DFT results

Compound, Space group, System, Theory, Remark, Result
LiZn2ScO4, Aem2, -, rigid-ion Morse (force field), doubtful: it relaxed to a cell whose proportions differ from the given one's by over 8%, isotropic shear modulus μ (Hill approximation) 24.22 GPa; Young's modulus E in the Hill approximation 66.91 GPa; highest zone-center phonon frequency of the computed cell 764.3 cm^-1; relative energy vs. I-42m ordering 9.384 meV atom⁻¹; Poisson's ratio (Voigt–Reuss–Hill average) 0.381; isotropic aggregate VP 5.463 km s⁻¹
Hg7Se2Te5, Cm, -, PET-OMAD-S (machine-learned potential), -, isotropic shear modulus μ (Hill approximation) 12.10 GPa; Young's modulus E in the Hill approximation 33.14 GPa; Poisson's ratio (Voigt–Reuss–Hill average) 0.369
LaNaOTe, P4/nmm, -, BEEF-vdW, -, isotropic shear modulus μ (Hill approximation) 27.49 GPa; Young's modulus E in the Hill approximation 69.54 GPa; elastic stiffness coefficient c11 95.95 GPa; elastic stiffness coefficient c12 30.12 GPa; elastic stiffness coefficient c13 29.94 GPa
La3Cu2Ga4, C2/m, -, PET-MAD-S 1.6 (machine-learned potential), -, isotropic shear modulus μ (Hill approximation) 27.80 GPa; Young's modulus E in the Hill approximation 71.93 GPa; Poisson's ratio (Voigt–Reuss–Hill average) 0.293; isotropic aggregate VP 3.769 km s⁻¹; aggregate shear-wave velocity VS 2.038 km s⁻¹; Debye temperature derived from elastic moduli 239.2 K
Ti6GaN, R-3, -, MACE-MPA-0 (machine-learned potential), -, isotropic shear modulus μ (Hill approximation) 42.55 GPa; Young's modulus E in the Hill approximation 114.3 GPa; elastic stiffness coefficient c11 203.9 GPa; elastic stiffness coefficient c12 93.24 GPa; elastic stiffness coefficient c13 70.58 GPa; elastic stiffness coefficient c33 220.0 GPa
RuTe2, Pa-3, at 3 GPa, PBEsol, -, isotropic shear modulus μ (Hill approximation) 87.62 GPa; Young's modulus E in the Hill approximation 219.4 GPa; elastic stiffness coefficient c11 297.3 GPa; elastic stiffness coefficient c12 72.29 GPa; elastic stiffness coefficient c44 74.06 GPa; Poisson's ratio (Voigt–Reuss–Hill average) 0.252
Na2MgZnSTe2, Cm, -, PBEsol, -, isotropic shear modulus μ (Hill approximation) 9.67 GPa; Young's modulus E in the Hill approximation 25.58 GPa; Poisson's ratio (Voigt–Reuss–Hill average) 0.323; isotropic aggregate VP 3.124 km s⁻¹; aggregate shear-wave velocity VS 1.597 km s⁻¹
Cu3Cd2AsO6, C2/m, -, MACE-MPA-0 (machine-learned potential), -, isotropic shear modulus μ (Hill approximation) 31.57 GPa; Young's modulus E in the Hill approximation 86.16 GPa; Poisson's ratio (Voigt–Reuss–Hill average) 0.365; isotropic aggregate VP 5.011 km s⁻¹; aggregate shear-wave velocity VS 2.312 km s⁻¹; Debye temperature derived from elastic moduli 323.8 K
Cs2KRbTe6, Cm, -, PBEsol, -, isotropic shear modulus μ (Hill approximation) 9.15 GPa; Young's modulus E in the Hill approximation 23.07 GPa; Poisson's ratio (Voigt–Reuss–Hill average) 0.261; isotropic aggregate VP 2.436 km s⁻¹; aggregate shear-wave velocity VS 1.386 km s⁻¹
Mg2Hf2Zr, I4/mmm, -, PET-OMAD-S (machine-learned potential), -, isotropic shear modulus μ (Hill approximation) 31.35 GPa; Young's modulus E in the Hill approximation 81.58 GPa; elastic stiffness coefficient c11 128.8 GPa; elastic stiffness coefficient c12 20.47 GPa; elastic stiffness coefficient c13 58.18 GPa; elastic stiffness coefficient c33 84.75 GPa
HfTiO4, Pm, -, MACE-MPA-0 (machine-learned potential), -, isotropic shear modulus μ (Hill approximation) 60.78 GPa; Young's modulus E in the Hill approximation 162.9 GPa; Poisson's ratio (Voigt–Reuss–Hill average) 0.340; isotropic aggregate VP 5.723 km s⁻¹; aggregate shear-wave velocity VS 2.819 km s⁻¹; Debye temperature derived from elastic moduli 430.2 K
La4ScGa3O12, P-1, on the lattice of La4AlGa3O12, PET-OMat-S (machine-learned potential), -, isotropic shear modulus μ (Hill approximation) 84.97 GPa; Young's modulus E in the Hill approximation 222.3 GPa; Poisson's ratio (Voigt–Reuss–Hill average) 0.308; isotropic aggregate VP 6.639 km s⁻¹; aggregate shear-wave velocity VS 3.498 km s⁻¹; Debye temperature derived from elastic moduli 509.0 K